Simulation summary

Sr2MgSbAs (space group Cmc21) by r2SCAN+rVV10 and r2SCAN (remark: signs depend on the cell's orientation) => e15 coefficient 0.03 C m⁻², e24 coefficient -0.35 C m⁻², e31 coefficient 0.17 C m⁻², e32 coefficient -0.40 C m⁻², e33 coefficient 0.16 C m⁻²
Ag2Ga2STe3 (space group C2, no. 5) by r2SCAN+rVV10 and r2SCAN (remark: signs depend on the cell's orientation) => e14 coefficient -0.12 C m⁻², e16 coefficient -0.06 C m⁻², e21 coefficient -0.03 C m⁻², e22 coefficient 0.06 C m⁻², e23 coefficient 0.36 C m⁻², e25 coefficient 0.07 C m⁻²
GeSi3O8 (space group P3221) by DFT-r2SCAN (remark: signs depend on the cell's orientation) => e11 coefficient 0.20 C m⁻², e14 coefficient 0.09 C m⁻²
MgSb2F12 (space group C2) by r2SCAN+rVV10 and r2SCAN (remark: signs depend on the cell's orientation) => e14 coefficient 0.03 C m⁻², e16 coefficient 0.05 C m⁻², e21 coefficient 0.06 C m⁻², e22 coefficient -0.06 C m⁻², e23 coefficient 0.01 C m⁻², e25 coefficient -0.05 C m⁻²
CaMg2MoN4 (space group Pmn21) by DFT-r2SCAN (remark: signs depend on the cell's orientation) => e15 coefficient 0.08 C m⁻², e24 coefficient 0.41 C m⁻², e31 coefficient 0.59 C m⁻², e32 coefficient 0.32 C m⁻², e33 coefficient -1.19 C m⁻²
Sr6Ta2O11 (space group P1) by DFT-r2SCAN (remark: signs depend on the cell's orientation) => e31 coefficient -0.03 C m⁻², e32 coefficient 0.04 C m⁻², e33 coefficient -0.03 C m⁻², e34 coefficient 0.01 C m⁻², e35 coefficient 0.04 C m⁻², e36 coefficient -0.03 C m⁻²
aluminum tantalate (space group Pnc2, no. 30) by DFT-r2SCAN (remark: signs depend on the cell's orientation) => e15 coefficient -1.02 C m⁻², e24 coefficient 1.41 C m⁻², e31 coefficient -0.62 C m⁻², e32 coefficient 0.28 C m⁻², e33 coefficient -0.70 C m⁻²
Ag2AlAsS4 (space group P1, no. 1) by DFT-r2SCAN (remark: signs depend on the cell's orientation) => e11 coefficient 0.44 C m⁻², e12 coefficient 0.42 C m⁻², e13 coefficient 0.23 C m⁻², e14 coefficient 0.11 C m⁻², e15 coefficient -0.03 C m⁻², e16 coefficient 0.07 C m⁻²